Calculated properties

| Crystal | Space group | Case | Functional | Remark | Result |
|---|---|---|---|---|---|
| Sn2Si3 | Cm, #8 | Sn-site As (site 1 of 4), sublattice concentration 1/12 | r²SCAN+SOC | - | electronic DOS in a window of about ±0.4 eV centered on the Fermi energy 0.182 states/eV per atom |
| Pd6TiSc | P4/mmm, #123 | - | TM | doubtful | electronic DOS in a window of about ±0.4 eV centered on the Fermi energy 0.577 states/eV per atom |
| InAlGa2Mn2 | Amm2, #38 | - | BEEF-vdW | - | electronic DOS in a window of about ±0.4 eV centered on the Fermi energy 0.563 states/eV per atom; electron spin polarization in an energy window around E_F -13.40 %; highest spin moment of any atom 1.707 μB |
| PtY2Si3 | P6/mmm, #191 | Si-site Ge, sublattice concentration 1/12 | hybrid DFT (HSE06) | - | electronic DOS in a window of about ±0.4 eV centered on the Fermi energy 0.265 states/eV per atom |
| Pd25Ge9 | P-3, #147 | Ge-site Sb (8-fold site), sublattice concentration 1/9 | OFR2 | - | electronic DOS in a window of about ±0.4 eV centered on the Fermi energy 0.426 states/eV per atom |
| NbHf3Se8 | P-6m2, #187 | - | HSE06+D3(BJ) | - | electronic DOS in a window of about ±0.4 eV centered on the Fermi energy 0.207 states/eV per atom |
| In2Cu5ZnCa4 | Amm2, #38 | - | HISS | - | electronic DOS in a window of about ±0.4 eV centered on the Fermi energy 0.334 states/eV per atom |
| Sc5As4S | I4/m | - | r²SCAN+SOC | - | electronic DOS in a window of about ±0.4 eV centered on the Fermi energy 0.237 states/eV per atom |
| CaAuIn | Pnma | Pb substituting for In, 12.5% Pb | BLYP | - | electronic DOS in a window of about ±0.4 eV centered on the Fermi energy 0.487 states/eV per atom |
| Co2Zr8N | C2/m, #12 | uniaxial [010] strain of -1.2% | vdW-DF | doubtful: the average over energy may be far from the value at the Fermi level itself, and can even change the other way | electronic DOS in a window of about ±0.4 eV centered on the Fermi energy 0.945 states/eV per atom |
| Ga5InFe2Zr8 | I4/mmm, #139 | - | r²SCAN+rVV10 | - | electronic DOS in a window of about ±0.4 eV centered on the Fermi energy 0.624 states/eV per atom |
| Zn3NiZr4 | P4/mmm, #123 | - | hybrid DFT (HSE06) | - | electronic DOS in a window of about ±0.4 eV centered on the Fermi energy 0.619 states/eV per atom |
| Al3Fe4B2 | P4/mmm, #123 | Al-site Sn (next to 2 Al, 4 B and 8 Fe), sublattice concentration 1/12 | r²SCAN+rVV10 | - | electronic DOS in a window of about ±0.4 eV centered on the Fermi energy 0.424 states/eV per atom |
| ZrHf4Se6Te4 | P3m1, #156 | - | SCAN+rVV10 | - | electronic DOS in a window of about ±0.4 eV centered on the Fermi energy 0.188 states/eV per atom |
| dicobalt boride | I4/mcm, #140 | Co-site Ti, sublattice concentration 1/16 | BEEF-vdW | - | electronic DOS in a window of about ±0.4 eV centered on the Fermi energy 0.949 states/eV per atom; electron spin polarization in an energy window around E_F -43.85 %; net spin magnetic moment per cell 12.12 μB; highest spin moment of any atom 1.340 μB |
| Ni2PdCo4 | Cm, #8 | - | DFT (r2SCAN) | - | electronic DOS in a window of about ±0.4 eV centered on the Fermi energy 0.993 states/eV per atom; electron spin polarization in an energy window around E_F -71.18 %; highest spin moment of any atom 1.998 μB |